Calculated properties

Calculations on orthorhombic HfMoGa6 intermetallic [Cmmm, orthorhombic] with DFT-r2SCAN yield a total magnetic moment of 0.00 μB/formula unit. Calculations on monoclinic Nb4S7SbTa2 [Pm, monoclinic] with DFT-r2SCAN yield a total magnetic moment per formula unit of 0.00 Bohr magnetons. Calculations on cubic NaLi2As (sodium lithium arsenide) [Fm-3m, cubic] with r2SCANh yield a total spin moment of 0.00 μB per formula unit. Calculations on triclinic Y6CoBr10 (yttrium cobalt bromide) [P-1, triclinic] with DFT-PBEsol (remark: other calculations of this phase find no net moment) yield a net magnetic moment of 0.87 μB per formula unit. With HSE06+D3, we obtain for delta-Cl2Zn a magnetic moment per formula unit of 0.00 μB. Calculations on Lu2TiO5 [I-4] with r2SCAN+U yield a magnetic moment per formula unit of 0.00 μB. With DFT-r2SCAN, we obtain for RuHgZn2 [Fm-3m] a net moment of 0.00 μB/formula unit. Calculations on rhombohedral PtCo3Ni intermetallic [R3m, rhombohedral] with DFT-PBEsol (remark: another spin order may be lower) yield a total magnetic moment of 6.12 μB/formula unit. With DFT-PBEsol, we obtain for orthorhombic Ac2RuZn intermetallic [Amm2, orthorhombic] a magnetic moment per formula unit of 0.00 μB. With DFT-r2SCAN, we obtain for tetragonal AuTaN2 (gold tantalum nitride) [P42/mcm, tetragonal] a total spin moment of 0.00 μB per formula unit. Calculations on MnNi6Cd [P4/mmm] with DFT-PBEsol (remark: another spin order may be lower) yield a total magnetic moment per formula unit of 5.45 Bohr magnetons. Calculations on tetragonal La2N (lanthanum nitride) [I41/amd, tetragonal] with DFT-PBEsol yield a magnetic moment of 0.00 μB/formula unit. Calculations on rhombohedral Cr2Se3 [R-3, rhombohedral] with DFT-r2SCAN yield a magnetic moment per formula unit of 6.0 μB. Calculations on hexagonal Nd3Dy intermetallic [P63/mmc, hexagonal] with r2SCAN+rVV10 (remark: 4f moments left out) yield a total magnetic moment per formula unit of 0.00 Bohr magnetons. With DFT-HSE06, we obtain for ZnGeF6 [P42nm] a magnetic moment per formula unit of 0.00 μB. Calculations on MgZn2-type Ru2Zr with DFT-r2SCAN yield a total spin moment per formula unit of 0.00 μB. Calculations on tetragonal LiCuO (lithium copper oxide) [I4/mmm, tetragonal] with DFT-r2SCAN yield a total magnetic moment per formula unit of 0.00 Bohr magnetons. With DFT-PBE, we obtain for FeMo [Pm-3m] (remark: another spin order may be lower) a total magnetic moment per formula unit of 1.92 μB. With DFT-PBE, we obtain for rhombohedral GeMnO3 [R3c, rhombohedral] a magnetic moment of 0.00 μB per formula unit. Calculations on tetragonal TiFePt2 intermetallic [I4/mmm, tetragonal] with r2SCAN-L yield a total spin moment of 2.51 μB per formula unit. With DFT-r2SCAN, we obtain for SrSbH [P21/m] a total magnetic moment per formula unit of 0.00 μB. Calculations on orthorhombic Li2MnF4 (lithium manganese fluoride) [Cmmm, orthorhombic] with DFT-PBEsol (remark: other calculations of this phase find no net moment) yield a total magnetic moment per formula unit of 5.00 μB. Calculations on orthorhombic InW2N5 (indium tungsten nitride) [Pbam, orthorhombic] with DFT-r2SCAN yield a total spin moment per formula unit of 0.00 μB. Calculations on tetragonal RuReO4 (ruthenium rhenium oxide) [I41md, tetragonal] with DFT-r2SCAN (remark: the magnetic order is undecided) yield a net magnetic moment of 0.80 μB/formula unit. With DFT-r2SCAN, we obtain for AlHfF7 [P21] a net magnetic moment of 0.00 μB/formula unit. With optB86b-vdW, we obtain for pyrophanite (MnTiO3) [R-3] (remark: in its own antiferromagnetic order) a M_tot of 0.00 μB per formula unit. With DFT-PBEsol, we obtain for GdTaO4 [P2/c] (remark: other calculations of this phase find no net moment) a magnetic moment per formula unit of 7.00 μB. Calculations on tetragonal LiV2Co2Pd7 intermetallic [P4/mmm, tetragonal] with DFT-PBEsol (remark: the magnetic order is undecided) yield a net moment of 1.93 μB/formula unit. With DFT-PBEsol, we obtain for tetragonal HfCr4Zn3 intermetallic [P4/mmm, tetragonal] (remark: not the ground state) a magnetic moment per formula unit of 11.36 μB. Calculations on orthorhombic Y3Ag3Al8 intermetallic [Immm, orthorhombic] with DFT-r2SCAN yield a total spin moment of 0.00 μB/formula unit. With vdW-DF-cx, we obtain for double perovskite CuO6Sr2W a magnetic moment per formula unit of 0.00 μB. Calculations on hexagonal Na2O9Si3Sn [P63/m, hexagonal] with DFT-HSE06 yield a net magnetic moment of 0.00 μB per formula unit.